Computed values

| compound | symmetry | case | functional | result |
|---|---|---|---|---|
| Pb<sub>3</sub>S<sub>2</sub>Se | I4/mmm, no. 139 | 4 GPa | PBEsol | min. optical phonon freq. at Γ (imag. as negative) 31.51 cm-1 |
| Rh<sub>4</sub>Ti | I4/m, no. 87 | - | PBEsol | min. optical phonon freq. at Γ (imag. as negative) 158.2 cm-1; e-ph resistivity at 300 K (I ∥ ab) 23.91 μΩ·cm; c-axis resistivity due to electron-phonon scattering at 300 K 26.30 μΩ·cm; electron-phonon coupling parameter 0.319; average distance an electron travels between collisions at 300 K 5.766 nm |
| MgB<sub>2</sub>GeN<sub>4</sub> | I-42m, no. 121 | - | r2SCAN | min. optical phonon freq. at Γ (imag. as negative) 322.3 cm-1; mean clamped-ion dielectric constant 5.022; directionally averaged long-wavelength refractive index 2.241; birefringence (n<sub>e</sub> − n<sub>o</sub>) 0.096 |
| ordered In<sub>0.6</sub>Ga<sub>0.4</sub>As | R3m, no. 160 | +3% (0001) biaxial strain | r2SCAN | min. optical phonon freq. at Γ (imag. as negative) 35.22 cm-1 |
| Al<sub>2</sub>Ga<sub>5</sub>As<sub>4</sub>Sb<sub>3</sub> | R3m, no. 160 | -0.5% (10-10) biaxial strain | PBEsol | min. optical phonon freq. at Γ (imag. as negative) 29.42 cm-1 |
| LaPtGe<sub>2</sub>Sn | I4mm, no. 107 | - | SevenNet-l3i5 (machine-learned potential) | min. optical phonon freq. at Γ (imag. as negative) 28.37 cm-1 |
| ordered CdS<sub>0.25</sub>Se<sub>0.75</sub> | Pmn2<sub>1</sub>, no. 31 | - | PBEsol | min. optical phonon freq. at Γ (imag. as negative) 33.58 cm-1 |
| ordered Sr<sub>0.75</sub>Ca<sub>0.25</sub>F<sub>2</sub> | I4/mmm, no. 139 | - | SevenNet-0 (machine-learned potential) | min. optical phonon freq. at Γ (imag. as negative) 96.84 cm-1 |
| TiSi3C4 | Amm2 | +2% biaxial strain in the (001) plane | r2SCAN | min. optical phonon freq. at Γ (imag. as negative) 207.3 cm-1; directionally averaged lattice thermal conductivity κ<sub>L</sub> at 300 K 121.5 W/m·K; mean κ<sub>lat</sub> of the monoisotopic crystal at T = 300 K 133.6 W/m·K |
| LaAuO2 | R-3m | +0.5% biaxial strain in the (0001) plane | MACE-MPA-0 (machine-learned potential) | min. optical phonon freq. at Γ (imag. as negative) 76.32 cm-1 |
| Zn<sub>3</sub>Au<sub>2</sub>Nb | P4/mmm, no. 123 | - | PBEsol | min. optical phonon freq. at Γ (imag. as negative) 48.91 cm-1 |
| Au<sub>5</sub>Pt | Cmmm, no. 65 | -2.4% (100) biaxial strain | r2SCAN | min. optical phonon freq. at Γ (imag. as negative) 65.80 cm-1 |